| formula | symmetry | case | experiment | method | calculated electronic band gap [eV] |
|---|---|---|---|---|---|
| CsZn2Br5 | P21/m, no. 11 | - | - | hybrid DFT (HSE06) | 4.51 |
| YbHAt | P4/nmm, no. 129 | - | - | hybrid DFT (HSE06) | 2.20 |
| C13H12F2N2O4 | Pc, no. 7 | - | - | hybrid DFT (HSE06) | 4.05 |
| diindium tritelluride | C2/m, no. 12 | - | In2Te3 (F-43m): band gap = 1.2 eV | hybrid DFT (HSE06) | 1.27 |
| TaNb9 | P4/mmm, no. 123 | (101) face, 6.4 Å thick | - | DFT (r2SCAN) | 0.00 |
| Tl4SnSe4 | P21/c, no. 14 | - | band gap = 1.5 eV | hybrid DFT (HSE06) | 1.65 |
| MgSnO3 | R3c | - | MgSnO3 (phase not stated): optical gap = 3.38 eV (film, direct allowed, spray-deposited from 1:1 Mg:Sn solution, annealed at 500 C, Tauc plot) | hybrid DFT (HSE06) | 4.12 |